TcHg₂TlCl₈ [P1̄, No. 2] was studied in r2SCAN+rVV10 shifted to the HSE06 gap, where its calculated optical absorption onset relative to E_g equals 0.02 eV, its photon energy hν at the 10 per micron onset of direct absorption equals 1.98 eV and its limiting efficiency of a 0.5-micrometre-thick solar cell based on the direct absorption spectrum equals 20.2 %.